When PbCsPO4 [Pnma, orthorhombic] is calculated with DFT-r2SCAN, the 1D u_rms(Cs) at 298 K is 0.145 angstrom, the 1D u_rms(Pb) at 298 K is 0.131 angstrom, the 1D u_rms(P) at 298 K is 0.117 angstrom and the 1D u_rms(O) at 298 K is 0.152 angstrom.
We ran r2SCAN+rVV10 on ZrCu4Te4 [I-42m, tetragonal] and found that its 1D u_rms(Cu) at 298 K is 0.117 angstrom, its 1D u_rms(Zr) at 298 K is 0.080 angstrom and its 1D u_rms(Te) at 298 K is 0.099 angstrom.
When Ca(HF2)2 (calcium hydrogen difluoride) [Fddd, orthorhombic] is calculated with DFT-r2SCAN, the 1D u_rms(Ca) at 298 K is 0.098 angstrom, the 1D u_rms(H) at 298 K is 0.154 angstrom and the 1D u_rms(F) at 298 K is 0.131 angstrom.
We ran DFT-r2SCAN on ThNCl (thorium nitride chloride) [P4/nmm, tetragonal] and found that its 1D u_rms(Th) at 298 K is 0.066 angstrom, its 1D u_rms(N) at 298 K is 0.076 angstrom and its 1D u_rms(Cl) at 298 K is 0.112 angstrom.
When BiMn2O5 [Pbam] is calculated with r2SCAN+U, the 1D u_rms(Bi) at 298 K is 0.071 angstrom, the 1D u_rms(Mn) at 298 K is 0.061 angstrom and the 1D u_rms(O) at 298 K is 0.078 angstrom.
We ran DFT-r2SCAN on ordered Sc0.5Al0.5N [Pmc21, orthorhombic] and found that its 1D u_rms(Sc) at 298 K is 0.067 angstrom, its 1D u_rms(Al) at 298 K is 0.065 angstrom and its 1D u_rms(N) at 298 K is 0.071 angstrom.
We ran r2SCAN+U on WCrF6 [R-3, rhombohedral] and found that its 1D u_rms(Cr) at 298 K is 0.075 angstrom, its 1D u_rms(W) at 298 K is 0.074 angstrom and its 1D u_rms(F) at 298 K is 0.110 angstrom.
We ran DFT-r2SCAN on InRuO4 [P21/c] and found that its 1D u_rms(In) at 298 K is 0.070 angstrom, its 1D u_rms(Ru) at 298 K is 0.054 angstrom and its 1D u_rms(O) at 298 K is 0.078 angstrom.
We ran DFT-r2SCAN on Ir2SrGe2 [I4/mmm, tetragonal] and found that its 1D u_rms(Sr) at 298 K is 0.082 angstrom, its 1D u_rms(Ir) at 298 K is 0.067 angstrom and its 1D u_rms(Ge) at 298 K is 0.072 angstrom.
When Sb2Te2Se [R3m] is calculated with r2SCAN+rVV10, the 1D u_rms(Sb) at 298 K is 0.139 angstrom, the 1D u_rms(Te) at 298 K is 0.111 angstrom and the 1D u_rms(Se) at 298 K is 0.126 angstrom.
When IrTaSi [F-43m, cubic] is calculated with DFT-r2SCAN, the 1D u_rms(Ta) at 298 K is 0.051 angstrom, the 1D u_rms(Ir) at 298 K is 0.052 angstrom and the 1D u_rms(Si) at 298 K is 0.065 angstrom.
We ran DFT-r2SCAN on Sr2Ga2S5 [Pbca] and found that its 1D u_rms(Sr) at 298 K is 0.111 angstrom, its 1D u_rms(Ga) at 298 K is 0.097 angstrom and its 1D u_rms(S) at 298 K is 0.102 angstrom.
We ran r2SCAN+rVV10 on VTaAg6S8 [P-4m2, tetragonal] and found that its 1D u_rms(Ag) at 298 K is 0.194 angstrom, its 1D u_rms(Ta) at 298 K is 0.113 angstrom, its 1D u_rms(V) at 298 K is 0.114 angstrom and its 1D u_rms(S) at 298 K is 0.150 angstrom.
When Fe6MnGe6 [P6/mmm, hexagonal] is calculated with DFT-r2SCAN, the 1D u_rms(Mn) at 298 K is 0.136 angstrom, the 1D u_rms(Fe) at 298 K is 0.067 angstrom and the 1D u_rms(Ge) at 298 K is 0.077 angstrom.
When Er2MgSe4 [Fd-3m] is calculated with r2SCAN+rVV10, the 1D u_rms(Er) at 298 K is 0.102 angstrom, the 1D u_rms(Mg) at 298 K is 0.110 angstrom and the 1D u_rms(Se) at 298 K is 0.102 angstrom.
When Ba2P7I [P21/m, monoclinic] is calculated with r2SCAN+rVV10, the 1D u_rms(Ba) at 298 K is 0.117 angstrom, the 1D u_rms(P) at 298 K is 0.116 angstrom and the 1D u_rms(I) at 298 K is 0.119 angstrom.
We ran r2SCAN+U on MoPO4 [Cmcm, orthorhombic] and found that its 1D u_rms(Mo) at 298 K is 0.060 angstrom, its 1D u_rms(P) at 298 K is 0.061 angstrom and its 1D u_rms(O) at 298 K is 0.081 angstrom.
When V2Ba3O3S4 [P63, hexagonal] is calculated with DFT-r2SCAN, the 1D u_rms(Ba) at 298 K is 0.113 angstrom, the 1D u_rms(V) at 298 K is 0.093 angstrom, the 1D u_rms(O) at 298 K is 0.120 angstrom and the 1D u_rms(S) at 298 K is 0.112 angstrom.
When Cr3C [Pnma] is calculated with DFT-r2SCAN, the 1D u_rms(Cr) at 298 K is 0.058 angstrom and the 1D u_rms(C) at 298 K is 0.068 angstrom.
When Bi2ErO4I [P4/mmm, tetragonal] is calculated with DFT-r2SCAN, the 1D u_rms(Er) at 298 K is 0.077 angstrom, the 1D u_rms(Bi) at 298 K is 0.075 angstrom, the 1D u_rms(O) at 298 K is 0.085 angstrom and the 1D u_rms(I) at 298 K is 0.114 angstrom.
When Ruddlesden-Popper Al2La2SrO7 [I4/mmm, tetragonal] is calculated with DFT-r2SCAN, the 1D u_rms(Sr) at 298 K is 0.073 angstrom, the 1D u_rms(La) at 298 K is 0.061 angstrom, the 1D u_rms(Al) at 298 K is 0.063 angstrom and the 1D u_rms(O) at 298 K is 0.077 angstrom.
We ran r2SCAN+U on fresnoite-type V3Rb2O8 and found that its 1D u_rms(Rb) at 298 K is 0.174 angstrom, its 1D u_rms(V) at 298 K is 0.105 angstrom and its 1D u_rms(O) at 298 K is 0.145 angstrom.
When CrSbS4 [C2/m, monoclinic] is calculated with r2SCAN+rVV10, the 1D u_rms(Cr) at 298 K is 0.084 angstrom, the 1D u_rms(Sb) at 298 K is 0.088 angstrom and the 1D u_rms(S) at 298 K is 0.091 angstrom.
When half-Heusler CoHfAs is calculated with DFT-r2SCAN, the 1D u_rms(Hf) at 298 K is 0.057 angstrom, the 1D u_rms(Co) at 298 K is 0.061 angstrom and the 1D u_rms(As) at 298 K is 0.061 angstrom.